compound & space group & system & method & remark & zero-phonon line (ZPL) for hole capture at q = -3 [eV] & classical energy barrier for hole capture by multiphonon emission at charge -3 [eV] \\
\hline
Ca$_2$TiSnSi$_2$O$_{10}$ & P-1 & Si vacancy & r²SCAN with HSE06 band edges & further charges may be stable & 2.53 & 0.08 \\